[DFT (r2SCAN)] Sn₄Ag₂Ba₃ (space group No. 12): Drude plasma energy ħΩ_p = 2.42 eV, root mean square (RMS) electron velocity on the Fermi surface = 3.48 ×10⁵ m/s, ρλ = 35.6 ×10⁻¹⁶ Ω m², lowest plasma frequency ωp = 1.26 eV, ħω_p (max) = 3.03 eV, resistivity scaling figure of merit ρλ for the best axis = 23.6 ×10⁻¹⁶ Ω m²
[r2SCAN+U] Mg₂TiO₅B (space group No. 55): density = 3.54 g/cc
[HSEsol] AlMn₃Cr₂ (space group No. 123), ε_biax = -1.5% in the (001) plane: lowest q = 0 optical phonon frequency ν_opt (minus sign if imaginary) = 165.8 1/cm
[r2SCAN+rVV10 shifted to the HSE06 gap] CuSbS₃ (space group No. 148): calculated offset of the absorption onset above the band gap = 0.12 eV, direct absorption edge (α = 10 μm⁻¹) = 1.97 eV, direct absorption coefficient at 589 nm = 15 per μm, maximum theoretical PV efficiency for a 0.5-micrometer-thick absorber (direct absorption only) = 26.2 %
[r2SCAN+U+rVV10] RbPbMn2Cl8 (space group P-3): effective DOS Nv (T = 300 K) = 4.2e+20 per cm³, energy separation to the next valence band of the same spin = 0.00 eV, absolute energy difference between the majority- and minority-spin VBMs = 0.21 eV
[DFT (r2SCAN)] Ta₂Zr₂Pb₄O₁₃ (space group No. 1): formation energy from the elements = -2.64 eV per atom
[DFT (r2SCAN)] ZnAg₆ (space group No. 166): mean interband ε″ (800–2500 nm) = 8.1
[DFT (r2SCAN)] CaBa₂F₆ (space group No. 71): per-atom electron population of the occupied Ba(5p) states = 5.9, normalized first moment of the occupied Ba 5p projected density of states about the VBM = -8.27 eV, per-atom electron population of the occupied F(2p) states = 5.8, normalized first moment of the occupied F 2p projected density of states about the VBM = -0.95 eV
[DFT-PBEsol] Cu₂CoCaO₄ (space group No. 123): lowest q = 0 optical phonon frequency ν_opt (minus sign if imaginary) = 97.24 1/cm
[r2SCAN with HSE06 band edges] SrZr4(AsO4)6 (space group R-3), Nd on Sr's site, in the growth that favours it most: defect formation energy E^f for a mid-gap Fermi level = 1.14 eV
[DFT (r2SCAN)] Ti₂CrSiC₄ (space group No. 156), same cell size and shape as WTi₂SiC₄: average nearest-neighbor distance ⟨dNN⟩ = 1.968 angstrom, ⟨d⟩ from the Cr site to its 4 NNs = 1.990 angstrom
[DD-PBE0] NbOBrI₂ (space group No. 12): calculated bandgap energy = 1.51 eV